{"compound": "Ca2CoCuN", "space_group": "P4/mmm", "method": "r2SCAN + SOC", "mL(Co) with spins along the c direction [μ_B]": 0.033, "orbital magnetic moment of cobalt with spins along the a axis [μ_B]": 0.048}
{"compound": "Bi2Te2O5(TeO3)2", "space_group": "P21/c", "system": "Bi vacancy, site 4e at 0.14 0.12 0.08, in the growth that favours it most", "method": "r2SCAN with HSE06 band edges", "E_form at the VBM (q = -3) [eV]": 7.62}
{"compound": "CuTe2", "space_group": "No. 205", "method": "DFT-r2SCAN", "superconducting gap parameter Δ [meV]": 0.25, "relative spread of SC gap values [%]": 46, "λL [nm]": 76, "coherence length [nm]": 220, "electronic specific heat coefficient γ including electron-phonon enhancement [mJ/(K² mol of formula units)]": 6.6, "electronic density of states N(EF) for both spin directions [per eV per atom]": 0.57}
{"compound": "zeolite Li-A(BW) (LiAlSiO4·H2O)", "system": "electron carriers", "method": "HSE06 + SOC", "peak thermoelectric power factor per relaxation time at 300 K [×10¹⁰ W/(m K² s)]": 3.0, "peak thermoelectric power factor per relaxation time at 600 K [×10¹⁰ W/(m K² s)]": 8.4, "peak thermoelectric power factor per relaxation time at 900 K [×10¹⁰ W/(m K² s)]": 15}
{"compound": "NaGaSiS4", "space_group": "No. 63", "method": "DFT-HSE06", "calculated bandgap [eV]": 2.97}
{"compound": "K2MgWO2(PO4)2", "space_group": "No. 92", "method": "DFT-r2SCAN", "n(K 3p) per atom summed over filled states": 6.0, "occupied K 3p band centre relative to the VBM [eV]": -11.16, "n(W 5d) per atom summed over filled states": 3.1, "occupied W 5d band centre relative to the VBM [eV]": -4.30, "n(P 3p) per atom summed over filled states": 1.0, "occupied P 3p band centre relative to the VBM [eV]": -4.74}
{"compound": "BaSrCuO3", "space_group": "No. 12", "system": "600 K", "method": "DFT-r2SCAN", "lattice heat conductivity [W/m·K]": 2.8, "isotopically pure lattice thermal conductivity [W/m·K]": 2.8, "κL at 100 nm grain size [W/m·K]": 2.1, "thermal diffusivity of the lattice [mm²/s]": 1.1, "constant-volume heat capacity [MJ/(m³ K)]": 2.54, "heat-capacity-weighted phonon–phonon linewidth in per cent of frequency": 6.1}
{"compound": "Li2PdO2", "space_group": "No. 71", "system": "F replacing O, in the growth limit that most favours this defect", "method": "r2SCAN with HSE06 band edges", "formation energy (EF = Eg/2) [eV]": 2.21}
{"compound": "Y3Sc4", "space_group": "No. 12", "method": "DFT-r2SCAN", "total magnetic moment per atom [μB per atom]": 0.08}
{"compound": "Ti3Mo", "space_group": "No. 129", "method": "DFT-PBEsol", "remark": "doubtful", "near-Fermi-level density of states (DOS, window half-width ≈ 0.2 eV) [states/eV per atom]": 1.807}
{"compound": "C20H20AsF6O4S12", "space_group": "P-1", "system": "at 3 GPa", "method": "OFR2", "near-Fermi-level density of states (DOS, window half-width ≈ 0.4 eV) [states/eV per atom]": 0.067}
{"compound": "Ta4Nb2W5", "space_group": "No. 2", "method": "DFT-r2SCAN", "shortest Ta–W distance [angstrom]": 2.74, "shortest W–W bond length [angstrom]": 2.76, "shortest Nb–W distance [angstrom]": 2.77}
{"compound": "beta-Ga2O3", "system": "complex formed by Al replacing Ga and Mg replacing Ga", "method": "DFT-HSE06", "charge-state transition level (1+/0) referenced to the VBM [eV]": 0.50, "charge-state transition level (1+/0) under the CBM [eV]": 3.68, "charge-state transition level (0/1-) referenced to the VBM [eV]": 0.83, "charge-state transition level (0/1-) under the CBM [eV]": 3.36}
{"compound": "ScPSe2S2", "space_group": "P-1", "system": "at 300 K", "method": "r2SCAN+rVV10", "lattice thermal conductivity along the a axis [W/m·K]": 3.4, "b-direction phonon thermal conductivity kph [W/m·K]": 2.3, "lattice thermal conductivity along [001] [W/m·K]": 0.85}
{"compound": "HgAs2O6", "space_group": "P-31m", "system": "(10-11) surface", "method": "r2SCAN+rVV10", "specific surface energy [J/m2]": 0.98}
{"compound": "ZrTaMnFe", "space_group": "No. 216", "method": "DFT-r2SCAN", "electronic density of states at the Fermi level N(EF) [per eV per atom]": 0.35}
{"compound": "AgBi2InS5", "space_group": "No. 36", "system": "In-on-Bi antisite defect, Wyckoff position 4a (0, 0.35, 0.28)", "method": "DFT-HSE06", "remark": "further charges may be stable", "charge-state transition level (0/1-) referenced to the VBM [eV]": 1.05, "charge-state transition level (0/1-) under the CBM [eV]": 0.81, "charge-state transition level (1-/2-) referenced to the VBM [eV]": 1.12, "charge-state transition level (1-/2-) under the CBM [eV]": 0.75}
{"compound": "BiGaO3", "space_group": "R-3", "method": "r2SCAN+rVV10", "density of states effective mass for electrons [mₑ]": 3.7, "effective density of states for electrons at T = 300 K [per cm³]": 1.8e+20, "energy offset of the second conduction band from the first [eV]": 0.65, "hole mass [mₑ]": 1.7, "hole DOS effective mass [mₑ]": 6.4, "Nv at 300 K [per cm³]": 4.1e+20}
{"compound": "Ce2O(CN2)2", "space_group": "C2/c", "method": "DFT-r2SCAN", "mean atoms-in-molecules (AIM) charge on Ce [e]": 2.14, "mean atoms-in-molecules (AIM) charge on C [e]": 1.69, "mean atoms-in-molecules (AIM) charge on O [e]": -1.33, "mean atoms-in-molecules (AIM) charge on N [e]": -1.58}
{"compound": "CuBSe2 (110)/cesium oxide (0001) interface", "method": "r2SCAN+rVV10", "work of separation (WoS) [J/m2]": 0.34, "minimum interfacial distance [angstrom]": 3.48, "dipole-induced potential shift at the interface [eV]": 2.22}
{"compound": "Pb2O3", "space_group": "No. 62", "method": "DFT-r2SCAN", "modulus of elasticity in shear [GPa]": 46.9, "elastic modulus [GPa]": 125, "ν": 0.33, "calculated density [g/cm³]": 10.2, "inverse volume compressibility [GPa]": 126, "universal elastic anisotropy index": 0.14, "experiment": "Pb2O3 (monoclinic, P21/c): density 10.05 g/cm³"}
{"compound": "coesite (SiO2)", "system": "Li interstitial", "method": "r2SCAN with HSE06 band edges", "remark": "further charges may be stable", "zero-phonon energy for hole capture at a centre of charge 0 [eV]": 6.33, "Franck–Condon relaxation energy on hole trapping by the 0 charge state [eV]": 3.06, "average vibrational quantum for hole capture by a center of charge 0 [meV]": 66, "lower bound on the electron–phonon coupling strength (Huang–Rhys S) for hole capture at defect charge 0": 46.4, "ΔEb (classical, nonradiative hole capture, q = 0) [eV]": 0.87, "free-to-bound emission peak (radiative hole capture, initial q = 0) [eV]": 3.26}
{"compound": "C9H8BrNO2", "space_group": "No. 2", "method": "r2SCAN+rVV10", "shortest C–H distance [angstrom]": 1.08, "shortest O–N distance [angstrom]": 1.23, "shortest C–C bond length [angstrom]": 1.35, "shortest C–Br distance [angstrom]": 1.89}
{"compound": "TiCoRhGe", "space_group": "No. 216", "method": "DFT-r2SCAN", "calculated bandgap [eV]": 0.00}